Simulation summary

r2SCAN predicts that coulsellite (AlCaF14Mg3Na3) (300 K) has a frequency at 50% cumulative lattice thermal conductivity of 80 1/cm and a frequency at 90% cumulative lattice thermal conductivity of 396 1/cm.
r2SCAN predicts that Pr2Te4O11 (C2/c) (at 300 K) has a frequency at 50% cumulative lattice thermal conductivity of 38 1/cm and a frequency at 90% cumulative lattice thermal conductivity of 138 1/cm.
r2SCAN predicts that TiFe4Si3 (P4/mmm) (at 600 K) has a frequency at 50% cumulative lattice thermal conductivity of 208 1/cm and a frequency at 90% cumulative lattice thermal conductivity of 325 1/cm.
r²SCAN+rVV10 gives orthorhombic F12GeTe2 (Pnnm) (300 K) a frequency at 50% cumulative lattice thermal conductivity of 31 1/cm and a frequency at 90% cumulative lattice thermal conductivity of 308 1/cm.
r2SCAN gives tetragonal AsBaCdF (P4/nmm) (300 K) a frequency at 50% cumulative lattice thermal conductivity of 39 1/cm and a frequency at 90% cumulative lattice thermal conductivity of 89 1/cm.
r²SCAN+rVV10 predicts that RbCuThS3 (Cmcm) (at 300 K) has a frequency at 50% cumulative lattice thermal conductivity of 42 1/cm and a frequency at 90% cumulative lattice thermal conductivity of 119 1/cm.
r2SCAN predicts that triclinic ordered CuIn0.5Al0.5SeS (P1) (300 K) has a frequency at 50% cumulative lattice thermal conductivity of 31 1/cm and a frequency at 90% cumulative lattice thermal conductivity of 54 1/cm.
r²SCAN+U gives Y2MgMnO6 (P21/c) (at 600 K) a frequency at 50% cumulative lattice thermal conductivity of 73 1/cm and a frequency at 90% cumulative lattice thermal conductivity of 252 1/cm.
r²SCAN+rVV10 gives CdIn4As4Se (R3m) (at 300 K) a frequency at 50% cumulative lattice thermal conductivity of 32 1/cm and a frequency at 90% cumulative lattice thermal conductivity of 73 1/cm.
r2SCAN gives trigonal Cu2GeS4Sr (P3221) (300 K) a frequency at 50% cumulative lattice thermal conductivity of 37 1/cm and a frequency at 90% cumulative lattice thermal conductivity of 61 1/cm.
r2SCAN gives monoclinic CuO7V2Zn (C2) (300 K) a frequency at 50% cumulative lattice thermal conductivity of 42 1/cm and a frequency at 90% cumulative lattice thermal conductivity of 222 1/cm.
r2SCAN gives triclinic BiNbO6Ti (P1) (300 K) a frequency at 50% cumulative lattice thermal conductivity of 42 1/cm and a frequency at 90% cumulative lattice thermal conductivity of 252 1/cm.
r²SCAN+rVV10 gives monoclinic CdCu2SeSnTe3 (Cm) (300 K) a frequency at 50% cumulative lattice thermal conductivity of 26 1/cm and a frequency at 90% cumulative lattice thermal conductivity of 67 1/cm.
r2SCAN gives orthorhombic Ba4O10PdTi2 (Cmce) (300 K) a frequency at 50% cumulative lattice thermal conductivity of 56 1/cm and a frequency at 90% cumulative lattice thermal conductivity of 349 1/cm.
r2SCAN gives monoclinic AlCaN3Si (P21) (600 K) a frequency at 50% cumulative lattice thermal conductivity of 84 1/cm and a frequency at 90% cumulative lattice thermal conductivity of 363 1/cm.
r2SCAN predicts that K3NpO4(OH)2·2H2O (P21/c) (at 300 K) has a frequency at 50% cumulative lattice thermal conductivity of 39 1/cm and a frequency at 90% cumulative lattice thermal conductivity of 133 1/cm.
r²SCAN+rVV10 predicts that monoclinic Ge2SbSe3 (P21/m) (300 K) has a frequency at 50% cumulative lattice thermal conductivity of 37 1/cm and a frequency at 90% cumulative lattice thermal conductivity of 91 1/cm.
r²SCAN+rVV10 gives rhombohedral LuRbS2 (R-3m) (600 K) a frequency at 50% cumulative lattice thermal conductivity of 57 1/cm and a frequency at 90% cumulative lattice thermal conductivity of 106 1/cm.
r²SCAN+rVV10 predicts that monoclinic Al2As4Sr3 (C2/c) (300 K) has a frequency at 50% cumulative lattice thermal conductivity of 39 1/cm and a frequency at 90% cumulative lattice thermal conductivity of 123 1/cm.
r²SCAN+rVV10 gives trigonal Ca2I6Sn (P-31m) (300 K) a frequency at 50% cumulative lattice thermal conductivity of 28 1/cm and a frequency at 90% cumulative lattice thermal conductivity of 57 1/cm.
r²SCAN+rVV10 gives Rb2CoSe2 (Ibam) (at 300 K) a frequency at 50% cumulative lattice thermal conductivity of 33 1/cm and a frequency at 90% cumulative lattice thermal conductivity of 81 1/cm.
r2SCAN gives triclinic Cu2Mg7O9 (P-1) (600 K) a frequency at 50% cumulative lattice thermal conductivity of 104 1/cm and a frequency at 90% cumulative lattice thermal conductivity of 363 1/cm.
r2SCAN predicts that rhombohedral AsGePZn (R3m) (300 K) has a frequency at 50% cumulative lattice thermal conductivity of 55 1/cm and a frequency at 90% cumulative lattice thermal conductivity of 106 1/cm.
r²SCAN+rVV10 predicts that tetragonal BaBiFMn (P4/nmm) (300 K) has a frequency at 50% cumulative lattice thermal conductivity of 38 1/cm and a frequency at 90% cumulative lattice thermal conductivity of 79 1/cm.
r²SCAN+U gives Sr6InCr(BO3)6 (R-3) (at 300 K) a frequency at 50% cumulative lattice thermal conductivity of 57 1/cm and a frequency at 90% cumulative lattice thermal conductivity of 137 1/cm.
r2SCAN predicts that Heusler Co2MnSn (600 K) has a frequency at 50% cumulative lattice thermal conductivity of 114 1/cm and a frequency at 90% cumulative lattice thermal conductivity of 218 1/cm.
r2SCAN gives scheelite LuO4V (300 K) a frequency at 50% cumulative lattice thermal conductivity of 63 1/cm and a frequency at 90% cumulative lattice thermal conductivity of 256 1/cm.
r²SCAN+rVV10 gives FeOCl-type INTi (600 K) a frequency at 50% cumulative lattice thermal conductivity of 63 1/cm and a frequency at 90% cumulative lattice thermal conductivity of 476 1/cm.
r²SCAN+U predicts that cubic MgO2V (Fd-3m) (600 K) has a frequency at 50% cumulative lattice thermal conductivity of 96 1/cm and a frequency at 90% cumulative lattice thermal conductivity of 294 1/cm.
r²SCAN+U gives monoclinic NiO6P2 (C2/c) (600 K) a frequency at 50% cumulative lattice thermal conductivity of 94 1/cm and a frequency at 90% cumulative lattice thermal conductivity of 539 1/cm.
r2SCAN predicts that rhombohedral C3Cr2N6 (R-3c) (600 K) has a frequency at 50% cumulative lattice thermal conductivity of 101 1/cm.
r2SCAN gives La2MnCuAs2O2 (P-4m2) (at 600 K) a frequency at 50% cumulative lattice thermal conductivity of 59 1/cm and a frequency at 90% cumulative lattice thermal conductivity of 350 1/cm.